{"compound": "CoNi6Ga", "space_group": "P4/mmm", "method": "r²SCAN", "unit-cell volume [Å³]": 173.6, "number of formula units Z": 2}
{"compound": "SrSc2ZrO6", "space_group": "R32", "method": "rigid-ion Morse (force field)", "unit-cell volume (hexagonal axes, Z = 3) [Å³]": 382.9}
{"compound": "Ag3RhHfO5", "space_group": "P-1", "method": "r²SCAN", "unit-cell volume [Å³]": 1123, "number of atoms in the cell": 80}
{"compound": "CsRbSnI2Br4", "space_group": "I-4m2", "method": "revTPSS", "unit-cell volume (Z = 2) [Å³]": 722.3, "volume per atom [Å³]": 40.13}